DFT results

HoIrGe (Pnma) | r²SCAN (remark: 4f moments left out) | magnetic moment per formula unit 0.00 μB
Lu2ZrO4I2 (I4/mmm) | rev-vdW-DF2 | net magnetic moment 0.00 μB per formula unit
Th2SiP (R-3m) | r²SCAN | total magnetic moment 0.00 μB per formula unit
BaCu4N2 (P-1) | r²SCAN | magnetic moment per formula unit 0.00 μB
RbFeF3 (Pm-3m) | LDA (VWN) (remark: not the ground state) | magnetic moment per formula unit 0.00 μB
MnFe (P4/nmm) | PBEsol+SOC (remark: other calculations of this phase find no net moment) | net magnetic moment 2.97 μB per formula unit
CsTl2CuCl5 (I422) | r2SCAN+U+rVV10 | magnetic moment 0.00 μB per formula unit
Nb5W2 (R-3m) | r²SCAN | total spin moment 0.00 μB per formula unit
Co2PtNi9 (P4/mmm) | LDA (VWN) (remark: another spin order may be lower) | magnetic moment 9.23 μB per formula unit
Cr2Ru3Ir3 (Fmmm) | WC (remark: another spin order may be lower) | magnetic moment 1.36 μB/formula unit
LaNi9Ge4 (I4/mcm) | r²SCAN | net magnetic moment 0.00 μB/formula unit
Sr8Bi11TaO38 (P2) | r²SCAN | net moment per formula unit 0.00 μB
Mn2VSbO6 (R3) | r²SCAN | total magnetic moment 2.0 μB/formula unit
MnSc2O4 (Fd-3m) | r2SCAN+U+rVV10 | M_tot 0.00 μB per formula unit
KGaH2 (Cmcm) | r²SCAN | net magnetic moment 0.00 μB/formula unit
RbPu3Br8 (Pm-3m) | r2SCAN+rVV10 | total spin moment 17.00 μB per formula unit
La2SbO2 (Ibam) | PBE | total spin moment 0.00 μB per formula unit
Ba2NaRuO6 (Fm-3m) | PBEsol | magnetic moment 0.30 μB per formula unit
AgCoI4 (C2) | PBEsol | M_tot 0.00 μB per formula unit
Ca3Mg3Te2O12 (Ia-3d) | r2SCAN+rVV10 | magnetic moment per formula unit 0.00 μB
K2BaSnSe4 (I-42m) | r²SCAN | net moment m per formula unit 0.00 μ_B
SrMnZn3 (Pm-3m) | PBEsol (remark: not the ground state) | magnetic moment 0.00 μB/formula unit
W3VS7Se (P3m1) | PBE+rVV10L (remark: another spin order may be lower) | total magnetic moment per formula unit 0.74 μB
Na26ScNb7O32 (P1) | r²SCAN | total spin moment 0.00 μB per formula unit
KNi2S2 (I4/mmm) | PBE | total spin moment per formula unit 0.00 μB
Ti2VAu (Fm-3m) | r²SCAN | magnetic moment per formula unit 1.31 μB
MoIr2Co (I4/mmm) | vdW-DF-cx (remark: another spin order may be lower) | net moment per formula unit 1.09 μB
CuZr2N3 (P-6m2) | r²SCAN | net magnetic moment 0.00 μB/formula unit
InNbI3 (P-1) | r2SCAN+rVV10 | M_tot 0.00 μB per formula unit
Sr2FeUO6 (P2_1/c) | r2SCAN+U | total spin moment 6.0 μB/formula unit
PBr5 (P63/mmc) | optB86b-vdW | net moment m per formula unit 0.00 μ_B
W3Al2Si4 (C2) | r²SCAN | magnetic moment per formula unit 0.00 μB